Calculated properties

crystal & space group & theory & result \\
\hline
CrV$_{2}$Te$_{2}$Se$_{4}$ & Pc & r²SCAN+rVV10 & electrons per atom (filled shells, Te 5p) 4.2; band centre from the Fermi level (filled shells, Te 5p) -3.01 eV; electrons per atom (filled shells, Se 4p) 4.4; band centre from the Fermi level (filled shells, Se 4p) -2.95 eV \\
K$_{3}$Cu$_{2}$PuCl$_{9}$ & C2/m & r²SCAN+U+rVV10 & electrons per atom (filled shells, K 3p) 6.0; band centre from the Fermi level (filled shells, K 3p) -13.54 eV; electrons per atom (filled shells, Cu 3d) 9.7; band centre from the Fermi level (filled shells, Cu 3d) -2.38 eV; electrons per atom (filled shells, Pu 6d) 2.1; electrons per atom (filled shells, Pu 5f) 5.1 \\